DFT results

AM05 run on AlInIr2 in P4/mmm finished: unit cell volume = 59.71 Å³, number of formula units Z = 1, volume per atom = 14.93 Å³
r²SCAN run on LiMoO6P in Pbcn finished: unit cell volume (Z = 8) = 959.8 Å³, volume per atom = 13.33 Å³
r²SCAN run on Cr2Ba3S6 in I4/mmm finished: unit cell volume = 557.7 Å³, number of atoms in the cell = 22
r²SCAN run on La6TeO12 in R-3 finished: unit cell volume (hexagonal axes) = 921.7 Å³, number of formula units Z = 3
PET-MAD-S 1.6 (machine-learned potential) run on SnCu2Ag in Ama2 finished: unit cell volume = 252.8 Å³, number of formula units Z = 4
EAM (force field) run on Cu2Ti in Fd-3m finished: unit cell volume = 324.5 Å³, number of atoms in the cell = 24
r²SCAN run on ruthenium tetraphosphide in C2/c finished: unit cell volume (40 atoms) = 637.2 Å³
PBEsol run on Ir2HfGa in I4/mmm finished: unit cell volume (8 atoms) = 123.0 Å³
r2SCAN+D4 run on CaBa in P4/mmm finished: unit cell volume = 108.1 Å³, number of formula units Z = 1
HSE06 run on Be6Mg9O4N7F in P1 finished: unit cell volume (Z = 1) = 228.4 Å³, volume per atom = 8.460 Å³
rigid-ion Morse (force field) run on TiZrSr2O6 in I4/m finished: unit cell volume = 262.0 Å³, number of formula units Z = 2, volume per atom = 13.10 Å³
PBEsol run on magnesium germanium nitride in I-42d finished: unit cell volume = 188.1 Å³, number of formula units Z = 4